HfCu₄Te₄ [#121] was studied in HSEsol, where its total spin moment equals 0.00 μB/formula unit.
L12 Ir₃Pa was studied in r2SCAN meta-GGA, where its total spin moment equals 0.00 μB/formula unit.
Within r2SCAN meta-GGA, SrAu2Sn2 [P4/nmm] is found to have a total spin moment of 0.00 μB/formula unit.
Within r2SCAN meta-GGA, Ba2ScRuO6 [Fm-3m] is found to have a total spin moment of 0.00 μB/formula unit.
Within r2SCAN meta-GGA, Co₄Rh [#87] is found to have a total spin moment of 8.37 μB/formula unit.
Within r2SCAN meta-GGA, RuCaBa₂O₆ [#87] (remark: not the ground state; doubtful) is found to have a total spin moment of 2.0 μB/formula unit.
Within r²SCAN+D4, Si₂I₂Br₃ [#2] is found to have a total spin moment of 0.00 μB/formula unit.
CeCu2SiGe [I4mm] was studied in DFT (PBEsol), where its total spin moment equals 0.23 μB/formula unit.
Within r2SCAN meta-GGA, ScLi₃Sb₂ [#164] is found to have a total spin moment of 0.00 μB/formula unit.
Within r²SCAN+rVV10, MgLi₂GeSe₄ [#31] is found to have a total spin moment of 0.00 μB/formula unit.
Sr3ZrOsO7 [I4mm] was studied in HSE06 hybrid DFT (remark: another spin order may be lower), where its total spin moment equals 0.89 μB/formula unit.
Within r2SCAN meta-GGA, Mg2SeS [P63/mmc] is found to have a total spin moment of 0.00 μB/formula unit.
Ni₂Si₃ [#194] was studied in r2SCAN meta-GGA, where its total spin moment equals 0.00 μB/formula unit.
HfVSe4 [R-3m] was studied in DFT (PBE) (remark: another spin order may be lower), where its total spin moment equals 1.97 μB/formula unit.
Within r²SCAN+U, MoAlSr₄O₈ [#65] is found to have a total spin moment of 0.00 μB/formula unit.
pilsenite (Bi₄Te₃) was studied in r²SCAN+rVV10, where its total spin moment equals 0.00 μB/formula unit.
Mn4SnSb3 [P-6m2] was studied in r2SCAN meta-GGA, where its total spin moment equals 14.46 μB/formula unit.
Ga₂VO₄ [#74] was studied in HSE06 hybrid DFT (remark: other calculations of this phase find no net moment), where its total spin moment equals 2.98 μB/formula unit.
Within r²SCAN+rVV10, SnBeAg₂Se₄ [#121] is found to have a total spin moment of 0.00 μB/formula unit.
Within r²SCAN+U, inverse spinel nickel gallium oxide [#74] is found to have a total spin moment of 0.00 μB/formula unit.
OsZr₁₅O₃₂ [#1] was studied in r2SCAN meta-GGA (remark: the magnetic order is undecided), where its total spin moment equals 2.00 μB/formula unit.
Within r2SCAN meta-GGA, Zr₄EuS₅ [#194] (remark: the magnetic order is undecided) is found to have a total spin moment of 6.99 μB/formula unit.
Within r2SCAN meta-GGA, Cr₂AlO₆ [#136] is found to have a total spin moment of 3.00 μB/formula unit.
Os₂Mo₂VTa₃ [#160] was studied in r2SCAN meta-GGA, where its total spin moment equals 0.00 μB/formula unit.
Within r²SCAN+rVV10, Cu₄SrP₃ [#123] is found to have a total spin moment of 0.00 μB/formula unit.
Ga₄Fe₅Mn [#123] was studied in HSE06 hybrid DFT (remark: doubtful: it relaxed to a cell whose proportions differ from the given one's by over 8%; another spin order may be lower), where its total spin moment equals 18.55 μB/formula unit.
Be₂Fr₃F₈ [#166] was studied in r2SCAN meta-GGA, where its total spin moment equals 1.00 μB/formula unit.
Within DFT (PBE), Lu4NiGa12 [Im-3m] is found to have a total spin moment of 0.00 μB/formula unit.
Within M06-SX, Fe₅CuSe₈ [#216] (remark: doubtful: the run may have ended in a false, metastable or unconverged electronic or spin state; another spin order may be lower) is found to have a total spin moment of 7.10 μB/formula unit.
YGa3O6 [P21/c] was studied in r²SCAN+rVV10, where its total spin moment equals 0.00 μB/formula unit.
Within r²SCAN+rVV10, GaMg₃AgTe₅ [#20] is found to have a total spin moment of 0.00 μB/formula unit.
CoPtNi6 [P4/mmm] was studied in DFT (PBEsol) (remark: another spin order may be lower), where its total spin moment equals 5.92 μB/formula unit.